When Ba_i in BaMgO2 in Cmcm is calculated with DD-RSH-CAM (remark: further charges may be stable), the trap level E_t − E_v (+2/+1) is 5.44 eV and the trap depth E_c − E_t (+2/+1) is 0.80 eV.

We ran DD-RSH-CAM on Li_Sr in SrGa2Si2O8 in C2/c (remark: further charges may be stable) and found that its trap level E_t − E_v (0/-1) is 2.79 eV and its trap depth E_c − E_t (0/-1) is 5.71 eV.

We ran HSE on Mg_Na in antiperovskite Na3OCl (remark: further charges may be stable) and found that its trap level E_t − E_v (+1/0) is 3.56 eV and its trap depth E_c − E_t (+1/0) is 0.03 eV.

We ran HSE on a nearest-neighbor Al_Ga–S_O pair in beta-gallium oxide and found that its trap level E_t − E_v (+2/0) is 1.59 eV and its trap depth E_c − E_t (+2/0) is 2.60 eV.

We ran PBE0 on a nearest-neighbor v_Si–H_i pair in alpha-quartz silica in P3221 (remark: v_Si–H_i(-1) may not be converged) and found that its trap level E_t − E_v (0/-1) is 3.79 eV and its trap level E_t − E_v (-1/-2) is 4.80 eV.

We ran HSE on Mg on Cu's site in AgCuCdGeSe4 in I-4 and found that its trap level E_t − E_v (+1/0) is 0.81 eV and its trap depth E_c − E_t (+1/0) is 0.00 eV.

We ran r2SCAN with HSE06 band edges on Mg on Lu's site in Lu2Mo3O12 in Pbcn and found that its trap level E_t − E_v (0/-1) is 1.49 eV and its trap depth E_c − E_t (0/-1) is 4.00 eV.

When N_O in SrLaMgTaO6 in Pc (at (0.5, 0.03, 0.71), Wyckoff 2a) is calculated with HSE (remark: further charges may be stable), the trap level E_t − E_v (+3/+2) is 1.26 eV, the trap depth E_c − E_t (+3/+2) is 4.54 eV, the trap level E_t − E_v (+2/0) is 1.82 eV, the trap depth E_c − E_t (+2/0) is 3.98 eV, the trap level E_t − E_v (0/-1) is 2.02 eV and the trap depth E_c − E_t (0/-1) is 3.78 eV.

We ran HSE on Al_Zn in zinc diselenite (ZnSe2O5) in Pbcn and found that its trap level E_t − E_v (+1/-1) is 3.04 eV and its trap depth E_c − E_t (+1/-1) is 1.36 eV.

When Sb_Ge in Ag2MgGeS4 in I-4 is calculated with r2SCAN with HSE06 band edges, the trap level E_t − E_v (+1/0) is 1.35 eV, the trap depth E_c − E_t (+1/0) is 1.08 eV, the trap level E_t − E_v (0/-1) is 1.79 eV and the trap depth E_c − E_t (0/-1) is 0.64 eV.

We ran r2SCAN+rVV10 with HSE06 band edges on N_S in titanium disulfide (TiS2) in R-3m and found that its trap level E_t − E_v (0/-1) is 0.00 eV and its trap depth E_c − E_t (0/-1) is 0.65 eV.

When N_O in Ca9CdO10 in C2/m (Wyckoff 4i, at 0.25 0 0.75 in direct coordinates) is calculated with HSE, the trap level E_t − E_v (+3/+2) is 0.02 eV, the trap depth E_c − E_t (+3/+2) is 5.07 eV, the trap level E_t − E_v (+2/+1) is 0.49 eV, the trap depth E_c − E_t (+2/+1) is 4.60 eV, the trap level E_t − E_v (+1/0) is 1.03 eV and the trap depth E_c − E_t (+1/0) is 4.06 eV.

When Be vacancy in ZnBe2S3 in Fdd2 (site 8a at 0 0 0.5) is calculated with r2SCAN with HSE06 band edges (remark: further charges may be stable), the trap level E_t − E_v (+2/0) is 0.58 eV, the trap depth E_c − E_t (+2/0) is 3.52 eV, the trap level E_t − E_v (-1/-2) is 1.53 eV and the trap depth E_c − E_t (-1/-2) is 2.57 eV.

We ran HSE on N_i in hexagonal lanthanum oxide in P-3m1 (remark: further charges may be stable) and found that its trap level E_t − E_v (+3/+2) is 1.15 eV, its trap depth E_c − E_t (+3/+2) is 4.12 eV, its trap level E_t − E_v (+2/+1) is 1.66 eV, its trap depth E_c − E_t (+2/+1) is 3.62 eV, its trap level E_t − E_v (+1/0) is 2.17 eV and its trap depth E_c − E_t (+1/0) is 3.11 eV.

When a nearest-neighbor F_O–N_O pair in corundum (alumina) is calculated with PBE0, the trap level E_t − E_v (+3/+2) is 1.05 eV, the trap level E_t − E_v (+2/+1) is 1.34 eV, the trap level E_t − E_v (+1/0) is 2.75 eV and the trap level E_t − E_v (0/-2) is 8.30 eV.

We ran HSE on Sm on Zn's site in Zn2SnSe4 in I-4 (site 2a at 0 0 0) (remark: 4f levels left out) and found that its trap level E_t − E_v (+1/0) is 1.75 eV and its trap depth E_c − E_t (+1/0) is 0.02 eV.